Computed values

We ran r²SCAN+rVV10 on PdTe2Se4I2 in P-1 and found that its hull distance is 23 meV per atom, its cohesive energy is 2.70 eV/atom, its density is 5.53 g cm⁻³ and its heat of formation with spin-orbit effects included is -0.122 eV/atom. We ran r²SCAN+rVV10 on C5H2F4N2 in P21/c and found that its hull distance is 248 meV per atom, its cohesive energy is 5.01 eV/atom and its density is 2.02 g cm⁻³.